r2SCAN gives YMgPdZn [F-43m, no. 216] a mean Bader charge (Y) of 1.60 e, a mean Bader charge (Mg) of 1.51 e, a mean Bader charge (Pd) of -1.95 e and a mean Bader charge (Zn) of -1.17 e. PBEsol predicts that Zn-site vanadium in ilmenite-type zinc metatitanate (with 25% vanadium) has a theoretical widest gap near the Fermi level of 2.550 eV and a theoretical gap between filled and empty levels of 0.250 eV. When undoped ZnTiO3 (R-3) is measured, the band gap is 3.06 eV. r2SCAN predicts that Ta6Nb5Ir [Immm, no. 71] has an energy of formation of -0.17 eV/atom. r2SCAN+rVV10 gives TlGaCl4 [Pnma] an energy above hull of 0.0 meV/atom, a cohesive energy of 3.18 eV/atom, a density of 4.05 g/cm³ and a formation energy with spin-orbit coupling of -1.373 eV/atom. r2SCAN predicts that LaAgIn3 [I4mm, no. 107] has a plasma frequency of 3.62 eV, a rms Fermi velocity of 7.33 ×10⁵ m/s, a resistivity times mean free path of 30.8 ×10⁻¹⁶ Ω m², a lowest plasma frequency of 2.02 eV, a highest plasma frequency of 4.19 eV and a resistivity times mean free path along best axis of 23.9 ×10⁻¹⁶ Ω m². r2SCAN gives Sr2Au2Ge [C2/m, no. 12] an elastic constant (C46) of 2.8 GPa. HSE06 gives C20H40CuN6O6 [P-1, no. 2] a sizes of the largest moments within atomic spheres (Cu) of 0.67 μB. r2SCAN gives LaNiGeSi [Cmcm] a field gradient Vzz (La) of -4.00 ×10²¹ V/m², a field gradient's asymmetry (La) of 0.67, a quadrupole coupling size (La) of 19.9 MHz, a highest NQR line (La) of 4.07 MHz, a field gradient Vzz (Ni) of 1.16 ×10²¹ V/m² and a field gradient's asymmetry (Ni) of 0.19. r2SCAN+rVV10 predicts that F-43m NiMnSb(100) on Fdd2 Sr3As4(110) has a shortest distance across of 2.35 Å and an interface dipole of 0.578 eV. PBEsol + SOC gives La2CuSb4 [P-4m2] an electron phonon coupling lambda of 0.34, a three lowest branches share of lambda of 18 %, a superconducting temperature of 0.00 K, a superconducting temperature anisotropic of 0.11 K, a Sommerfeld coefficient with phonon enhancement of 9.0 mJ/(K² mol of formula units) and a states of both spins at Fermi level of 0.41 per eV per atom. r2SCAN gives Sr3Ir4Si4 [I-43m, no. 217] a bulk modulus of 132 GPa. r2SCAN+rVV10 gives amorphous Si76H24 at 2.329 g/cm³ (remark: a learned potential made the glass; this method failed its lab check; its conductivities tend to be low) a Allen-Feldman thermal conductivity (100 K) of 0.380 W/(m K), a Allen-Feldman thermal conductivity (150 K) of 0.488 W/(m K), a Allen-Feldman thermal conductivity (200 K) of 0.555 W/(m K), a Allen-Feldman thermal conductivity (250 K) of 0.597 W/(m K), a Allen-Feldman thermal conductivity (400 K) of 0.655 W/(m K) and a Allen-Feldman thermal conductivity (500 K) of 0.671 W/(m K). r2SCAN gives Ba2SrSi6O12N2 [P-3, no. 147] an electron Frohlich coupling of 3.07, an electron polaron binding of 154 meV, an electron polaron mass of 0.94 m_e, a hole Frohlich coupling of 6.90 and a mean longitudinal polar phonon of 48 meV. HSE06 predicts that the Mg 2p3/2 core level of Mg3CdTe4 [P-43m] has a binding energy from the valence band top of 49.38 eV. mBJ predicts that ordered Sn0.5Si0.5O2 [Cmmm, no. 65] has an onset of strong absorption (10 per μm) of 5.841 eV, a reflectance at 589 nm of 7.975 %, a refractive index at 589 nm of 1.787, an extinction coefficient at 589 nm of 0.000, a refractive index at 193 nm of 2.018 and an extinction coefficient at 193 nm of 0.218. r2SCAN gives SrCu9Al4 [R-3m, no. 166] an energy of formation of -0.17 eV/atom. r2SCAN predicts that TaNb2W [P4/mmm, no. 123] has a plasma frequency of 8.25 eV, a rms Fermi velocity of 6.49 ×10⁵ m/s, a resistivity times mean free path of 5.03 ×10⁻¹⁶ Ω m², a lowest plasma frequency of 8.14 eV, a highest plasma frequency of 8.48 eV and a resistivity times mean free path along best axis of 4.83 ×10⁻¹⁶ Ω m². PET-OMat-S (machine-learned potential) gives BaCuSn2 [Cmcm, no. 63] a volume of 28.0 Å³/atom. r2SCAN predicts that the (01-12) surface of Sr4PtO6 [R-3c, no. 167] (terminated by a half-occupied layer of Sr, with O beneath, from the bulk band edges) has a surface ionization energy of 1.82 eV. AM05 gives aluminum orthoniobate [I-4m2, no. 119] (Imm2 before geometry optimization) an energy relative to the I-4m2 structure of 0.00 meV/atom. r2SCAN+rVV10 predicts that Ba(C2H2O4)(C2O4)·2H2O [C2/c, no. 15] has an electrons per atom (filled shells, Ba 5p) of 6.0, a band centre from the valence band top (filled shells, Ba 5p) of -9.96 eV, an electrons per atom (filled shells, H 1s) of 0.4, a band centre from the valence band top (filled shells, H 1s) of -6.87 eV, an electrons per atom (filled shells, C 2p) of 1.8 and a band centre from the valence band top (filled shells, C 2p) of -6.20 eV. r2SCAN+rVV10 predicts that Nb3Ag [P4/mmm, no. 123] has a volume of 17.7 Å³/atom. r2SCAN predicts that BIT [I4/mmm, no. 139] has a hole mass (in the ab plane) of 1.0 m_e. r2SCAN+rVV10 gives non-crystalline Al0.65Si0.35O0.891N0.523 (remark: a learned potential made the glass) a harmonic heat capacity (100 K) of 0.209 J/(g K), a harmonic heat capacity (150 K) of 0.374 J/(g K), a harmonic heat capacity (200 K) of 0.522 J/(g K), a harmonic heat capacity (250 K) of 0.648 J/(g K), a harmonic heat capacity (300 K) of 0.751 J/(g K) and a harmonic heat capacity (400 K) of 0.899 J/(g K).